Calculated properties

Task: estimate the r2SCAN+rVV10 result for K6MgTe4 (P63mc).
Answer: volume of the unit cell 865.7 Å³, number of formula units Z 2 and volume per atom 39.35 Å³

Task: estimate the hybrid DFT (HSE06) result for SiGeO4 (Cm).
Answer: volume of the unit cell 402.7 Å³ and number of formula units Z 4

Q: What does DFT-PBEsol give for CsAu3Te2 (cesium gold telluride) (P-3m1)?
A: The volume of the unit cell (6 atoms) is 196.7 Å³.

Task: estimate the r2SCAN+rVV10 result for AlH2Cl3 (Cmcm).
Answer: volume of the unit cell 472.1 Å³ and number of atoms in the cell 24

Task: estimate the vdW-DF-C09 result for Na2SbNbO6 (R-3).
Answer: volume of the unit cell (hexagonal axes) 358.0 Å³ and number of formula units Z 3

Task: estimate the DFT (r2SCAN) result for Li2MgGe (lithium magnesium germanide) (F-43m).
Answer: volume of the unit cell (Z = 4) 262.4 Å³

Task: estimate the DFT (LDA) result for LuNiC2 (lutetium nickel carbide) (Amm2).
Answer: volume of the unit cell (8 atoms) 86.88 Å³

Q: What does DFT (r2SCAN) give for Lu3InN4 (lutetium indium nitride) (Pm-3m)?
A: The volume of the unit cell (8 atoms) is 105.7 Å³.

Q: What does DFT (r2SCAN) give for Ti2PdAu (P4/mmm)?
A: The volume of the unit cell is 64.28 Å³ and the number of atoms in the cell is 4.

Task: estimate the r2SCAN+rVV10 result for vacancy-ordered double perovskite SnRb2Br6 (Fm-3m).
Answer: volume of the unit cell (Z = 4) 1187 Å³ and volume per atom 32.98 Å³

Q: What does DFT (r2SCAN) give for Ag3Cu3P2S8 (P1)?
A: The volume of the unit cell (Z = 1) is 307.0 Å³.

Task: estimate the DFT (r2SCAN) result for RuWO4 (I41md).
Answer: volume of the unit cell 262.1 Å³ and number of formula units Z 4

Q: What does SevenNet-0 (machine-learned potential) give for AuBiS2 (gold bismuth sulfide) (R-3m)?
A: The volume of the unit cell (hexagonal axes, Z = 3) is 259.8 Å³.

Task: estimate the DFT (r2SCAN) result for KRh2P2 (potassium rhodium phosphide) (I4/mmm).
Answer: volume of the unit cell (10 atoms) 199.5 Å³ and volume per atom 19.95 Å³

Q: What does DFT (r2SCAN) give for Li3OF (Cmcm)?
A: The volume of the unit cell (20 atoms) is 164.0 Å³ and the volume per atom is 8.200 Å³.

Q: What does DFT (r2SCAN) give for AlGa6As7 (R3m)?
A: The volume of the unit cell (hexagonal axes) is 956.2 Å³, the number of atoms in the cell is 42 and the volume per atom is 22.77 Å³.

Q: What does revPBE+D3(BJ) give for ordered Hg0.5Zn0.5S0.5Te0.5 (R3m)?
A: The volume of the unit cell (hexagonal axes, 12 atoms) is 319.3 Å³.

Task: estimate the DFT-PBEsol result for Sc2Pd2AgAu intermetallic (Amm2).
Answer: volume of the unit cell (Z = 2) 205.5 Å³ and volume per atom 17.12 Å³

Task: estimate the DFT-PBEsol result for Ti4TaNbRu6 intermetallic (Amm2).
Answer: volume of the unit cell 350.2 Å³ and number of formula units Z 2

Q: What does r2SCAN+rVV10 give for CsTlTcCl6 (cesium thallium technetium chloride) (P-31c)?
A: The volume of the unit cell is 598.1 Å³, the number of formula units Z is 2 and the volume per atom is 33.23 Å³.

Q: What does DFT (r2SCAN) give for RbK2Cu3P2 (R-3m)?
A: The volume of the unit cell (hexagonal axes, 24 atoms) is 567.9 Å³.

Q: What does DFT (r2SCAN) give for ScZr3 intermetallic (Pmm2)?
A: The volume of the unit cell is 94.52 Å³ and the number of atoms in the cell is 4.

Task: estimate the SevenNet-0+D3(BJ) (machine-learned potential) result for Ag2SnSeSTe (Cc).
Answer: volume of the unit cell (Z = 4) 671.9 Å³ and volume per atom 27.99 Å³

Q: What does DFT (r2SCAN) give for SrCrIrO6 (strontium chromium iridium oxide) (P312)?
A: The volume of the unit cell (9 atoms) is 120.5 Å³.

Q: What does DFT (r2SCAN) give for BeCd2O3 (beryllium cadmium oxide) (Cmc21)?
A: The volume of the unit cell (Z = 4) is 289.3 Å³.

Task: estimate the DFT (r2SCAN) result for ReNi7 (Fm-3m) (remark: doubtful).
Answer: volume of the unit cell (32 atoms) 353.5 Å³

Q: What does r2SCAN+D4 give for La4Ag2O (lanthanum silver oxide) (I4/mmm)?
A: The volume of the unit cell (14 atoms) is 382.3 Å³.

Task: estimate the DFT (r2SCAN) result for LaAu2GaAl (I-4m2).
Answer: volume of the unit cell 210.4 Å³, number of atoms in the cell 10 and volume per atom 21.04 Å³

Task: estimate the MACE-MPA-0 (machine-learned potential) result for HfMoB4 (Pmmm).
Answer: volume of the unit cell 56.23 Å³ and number of atoms in the cell 6

Task: estimate the PET-OMat-S (machine-learned potential) result for Nb2RuNi intermetallic (P4/mmm).
Answer: volume of the unit cell (4 atoms) 60.91 Å³ and volume per atom 15.23 Å³

Task: estimate the RPBE result for PbSiCSn (P3m1).
Answer: volume of the unit cell 94.74 Å³, number of atoms in the cell 4 and volume per atom 23.68 Å³

Q: What does DFT (r2SCAN) give for defect chalcopyrite Ga2ZnS4 (I-4)?
A: The volume of the unit cell (14 atoms) is 293.3 Å³.